Fe6Ge4Si2Ti (P6/mmm, No. 191), +3% uniaxial strain along [1-100] / PBEsol (remark: doubtful) / mean transverse strain: -0.762 %
GeS2 (germanium(IV) sulfide) (I-42d, No. 122), -3% uniaxial strain along [001] / HSE06 / mean transverse strain: 1.542 %